{"formula": "orthorhombic Hf2Mo3SiCN3", "sg": "Imm2", "xc": "DFT (PBE)", "cell volume V [Å³]": 258.1, "number of atoms in the cell": 20}
{"formula": "cubic AgTlRuF6 (silver thallium ruthenium fluoride)", "sg": "F-43m", "xc": "DFT (PBEsol)", "cell volume V (36 atoms) [Å³]": 544.3}
{"formula": "trigonal CeTi2O6 (cerium titanium oxide)", "sg": "P-31m", "xc": "hybrid DFT (HSE06)", "cell volume V (9 atoms) [Å³]": 107.5, "volume per atom [Å³]": 11.94}
{"formula": "KTlAs2O7", "sg": "P1", "xc": "DFT (r2SCAN)", "cell volume V (Z = 2) [Å³]": 345.8, "volume per atom [Å³]": 15.72}